compound; space group; functional; result
MnPt5As; No. 123; DFT-r2SCAN; "elastic constant C11 293 GPa; elastic constant C12 185 GPa; elastic constant C13 166 GPa; elastic constant C33 275 GPa; elastic constant C44 77.2 GPa; elastic constant C66 111 GPa"
SrAg2SiSeS3; No. 1; DFT-r2SCAN; "elastic constant C45 3.5 GPa; elastic constant C46 0.4 GPa; elastic constant C56 -1.4 GPa"
YNbB4; No. 191; DFT-r2SCAN; "elastic constant C11 539 GPa; elastic constant C12 38.7 GPa; elastic constant C13 113 GPa; elastic constant C33 416 GPa; elastic constant C44 231 GPa"
Ca2MnAlO6; P21/c; r²SCAN+U; "elastic constant C44 106 GPa; elastic constant C55 103 GPa; elastic constant C66 97.2 GPa; elastic constant C15 2.4 GPa; elastic constant C25 2.3 GPa; elastic constant C35 -3.5 GPa"